Simulation summary

[HSE06+BSE] Ca3W2O9 [R-3m, No. 166]: binding energy of the lowest direct exciton = 0.567 eV, energy of the lowest bright exciton = 3.335 eV, refractive index at 589 nm with excitons = 2.280
[G0W0+BSE] GeHfO3 [R3m, No. 160]: binding energy of the lowest direct exciton = 0.387 eV, energy of the lowest bright exciton = 5.176 eV, refractive index at 589 nm with excitons = 2.144
[HSE06+BSE] SrZn2F6 [C2/m, No. 12], -2.4% biaxial strain in the (001) plane: binding energy of the lowest direct exciton = 1.798 eV, energy of the lowest bright exciton = 5.843 eV, refractive index at 589 nm with excitons = 1.527
[HSE06+BSE] rutile-type ZrO2 [P42/mnm]: binding energy of the lowest direct exciton = 0.396 eV, refractive index at 589 nm with excitons = 2.272; vs experiment: ZrO2 (phase not stated): refractive index 2.1 (at 633 nm)
[HSE06+BSE] C2H7N3O2 [P-1, No. 2], at 2 GPa: binding energy of the lowest direct exciton = 2.979 eV
[HSE06+BSE] InMoO4F [C2/m, No. 12], at 3 GPa: binding energy of the lowest direct exciton = 1.804 eV, energy of the lowest bright exciton = 4.088 eV, refractive index at 589 nm with excitons = 1.910
[HSE06+BSE] corundum-type Mg4Ta2O9 [P-3c1], at 6 GPa: binding energy of the lowest direct exciton = 1.017 eV, energy of the lowest bright exciton = 5.165 eV, refractive index at 589 nm with excitons = 2.000
[HSE06+BSE] C2H6Cl2STe [P21, No. 4]: binding energy of the lowest direct exciton = 1.517 eV, energy of the lowest bright exciton = 2.696 eV
[HSE06+BSE] Ge2SnCl4F4 [C2/m, No. 12]: binding energy of the lowest direct exciton = 0.940 eV
[HSE06+BSE] HfZr3O8 [I-42m, No. 121], +1.5% biaxial strain in the (100) plane, other dimensions held: binding energy of the lowest direct exciton = 0.409 eV, energy of the lowest bright exciton = 5.309 eV, onset of strong absorption (10 per μm) = 5.174 eV, reflectance at 589 nm = 15.55 %, refractive index at 589 nm = 2.302
[HSE06+BSE] NaCa2AgBr6 [R3, No. 146]: binding energy of the lowest direct exciton = 0.870 eV, energy of the lowest bright exciton = 3.740 eV, refractive index at 589 nm with excitons = 1.974
[HSE06+BSE] thortveitite (Sc2Si2O7) [C2/m, No. 12]: binding energy of the lowest direct exciton = 1.147 eV, energy of the lowest bright exciton = 5.855 eV, refractive index at 589 nm with excitons = 1.869; vs experiment: refractive index 1.756 (thortveitite, single crystal, at 589 nm, least principal value)
[HSE06+BSE] K2CAs2 [I4/mmm]: binding energy of the lowest direct exciton = 1.384 eV, energy of the lowest bright exciton = 1.575 eV, onset of strong absorption (10 per μm) = 1.468 eV
[G0W0+BSE] RbTaF6 [Fm-3m]: binding energy of the lowest direct exciton = 4.925 eV, energy of the lowest bright exciton = 7.175 eV, refractive index at 589 nm with excitons = 1.324
[HSE06+BSE] N [P-1, No. 2], -0.75% uniaxial strain along [010]: binding energy of the lowest direct exciton = 5.914 eV, energy of the lowest bright exciton = 7.550 eV, refractive index at 589 nm with excitons = 1.414; vs experiment: unstrained N2 (solid): refractive index 1.22 (4 K)
[HSE06+BSE] KGaF3 [P-1, No. 2]: binding energy of the lowest direct exciton = 1.857 eV, energy of the lowest bright exciton = 4.589 eV, refractive index at 589 nm with excitons = 1.630